DFT results

- monoclinic CdO6Sr2U (space group P2_1/c), electron carriers: r2SCAN+SOC (remark: The undoped crystal's own electrons and holes change the coefficient by 10 μV/K or more up to 10¹⁸ per cm³ at 900 K, and the second set's often at heavier doping and lower temperature too. Those values hang on the gap, and on giving electrons and holes the same relaxation time. r2SCAN usually makes a gap too narrow. HSE06 gives these bands a gap of 3.47 eV; The electrons are so heavy that they may hop rather than move in bands, which the calculation assumes) thermopower S with 1e+18 carriers/cm³ at 300 K -805 μV K⁻¹, thermopower S with 1e+19 carriers/cm³ at 300 K -606 μV K⁻¹, thermopower S with 1e+20 carriers/cm³ at 300 K -407 μV K⁻¹, thermopower S with 1e+21 carriers/cm³ at 300 K -204 μV K⁻¹
- MgNiBi (space group P4/nmm): r2SCAN Ni 3d contribution to N(E_F) in states per eV per Ni atom 0.69, Bi 6s contribution to N(E_F) in states per eV per Bi atom 0.019, Bi 6p contribution to N(E_F) in states per eV per Bi atom 0.52
- triclinic P4RuSi4 (space group P1): r2SCAN average volume of ruthenium atoms by Bader partitioning 17.8 Å^3, average volume of silicon atoms by Bader partitioning 10.4 Å^3, average volume of phosphorus atoms by Bader partitioning 23.0 Å^3
- c-zirconium(IV) nitride (space group I-43d): LDA calculated energy gap 0.79 eV; vs experimental value: band gap = 1.6 eV (cubic (c-Zr3N4))